Calculated properties

formula, space group, method, result
C₁₁H₁₆Cl₂CuN₄, #2, r2SCAN+rVV10, principal EFG component V_zz at the Cu site -9.59 ×10²¹ V/m²; asymmetry parameter of the electric field gradient at Cu 0.27; magnitude of e²qQ/h at the Cu site 51.0 MHz; highest NQR transition frequency for Cu 25.8 MHz
Ga₂Cu₂PdLa, #65, DFT (r2SCAN), principal EFG component V_zz at the La site 5.45 ×10²¹ V/m²; asymmetry parameter of the electric field gradient at La 0.67; magnitude of e²qQ/h at the La site 27.2 MHz; highest NQR transition frequency for La 5.54 MHz; principal EFG component V_zz at the Pd site 6.24 ×10²¹ V/m²; asymmetry parameter of the electric field gradient at Pd 0.79
Zn₅PtNi₂Mg₂, #127, DFT (r2SCAN), principal EFG component V_zz at the Mg site -2.47 ×10²¹ V/m²; asymmetry parameter of the electric field gradient at Mg 0.49; magnitude of e²qQ/h at the Mg site 11.9 MHz; highest NQR transition frequency for Mg 3.42 MHz; principal EFG component V_zz at the Ni site -1.09 ×10²¹ V/m²; asymmetry parameter of the electric field gradient at Ni 0.40
InIrTi, #12, DFT (r2SCAN), principal EFG component V_zz at the Ti site 2.05 ×10²¹ V/m²; asymmetry parameter of the electric field gradient at Ti 0.11; magnitude of e²qQ/h at the Ti site 12.3 MHz; highest NQR transition frequency for Ti 2.62 MHz; principal EFG component V_zz at the In site -12.3 ×10²¹ V/m²; asymmetry parameter of the electric field gradient at In 0.28